With DFT-LDA, we obtain for LiNi2S4 [Fd-3m] a unit-cell volume of 845.8 Å³ and a number of formula units Z of 8.
Calculations on Te4TiZr [P2/m] with DFT-LDA yield a cell volume of 157.3 Å³ and a number of atoms in the cell of 6.
With DFT (PBE), we obtain for AgCrTe4Zr [P2/m] a unit cell volume (Z = 1) of 198.6 Å³ and a volume per atom of 28.37 Å³.
With r2SCAN meta-GGA, we obtain for Ga6AlN6Sb [R3m] a unit-cell volume (hexagonal axes) of 570.5 Å³, a number of atoms in the cell of 42 and a volume per atom of 13.58 Å³.
Calculations on Al3BSb2As2 [Amm2] with SevenNet-0 (machine-learned potential) yield a unit cell volume (Z = 2) of 376.2 Å³.
With MS2, we obtain for rock-salt lead monotelluride [Fm-3m] a volume of the conventional unit cell of 268.6 Å³ and a number of atoms in the cell of 8.
With PET-OMat-S (machine-learned potential), we obtain for NSiTi [Pmn2_1] a unit cell volume of 73.98 Å³ and a number of atoms in the cell of 6.
With PBE+D3(BJ), we obtain for B3InN4 [Imm2] a cell volume of 182.5 Å³, a number of formula units Z of 2 and a volume per atom of 11.41 Å³.
Calculations on AgCoCuIr [P3m1] with r2SCAN meta-GGA yield a unit cell volume (4 atoms) of 54.93 Å³.
Calculations on NiCu2Zn5 [P4/mmm] with r²SCAN+rVV10 yield a cell volume V of 98.72 Å³, a number of formula units Z of 1 and a volume per atom of 12.34 Å³.
Calculations on CdHgMgSe4Zn [Pm] with MACE-MPA-0 (machine-learned potential) yield a unit-cell volume of 223.1 Å³ and a number of formula units Z of 1.
Calculations on B5IMg8N10 [Imma] with r2SCAN meta-GGA yield a volume of the unit cell of 1413 Å³ and a number of atoms in the cell of 96.
Calculations on CF2Sc2 [P-3m1] with r²SCAN+D4 yield a cell volume (5 atoms) of 61.40 Å³.
With r²SCAN+D3(BJ)-ATM, we obtain for CdO6TeTi [P312] a cell volume V (9 atoms) of 109.9 Å³ and a volume per atom of 12.21 Å³.
With HSEsol, we obtain for BaO5PdY2 [P4/mbm] a volume of the unit cell of 240.8 Å³, a number of atoms in the cell of 18 and a volume per atom of 13.38 Å³.
With r2SCAN meta-GGA, we obtain for Co3NiPd2Pt6 [P-1] a unit cell volume of 169.5 Å³, a number of formula units Z of 1 and a volume per atom of 14.12 Å³.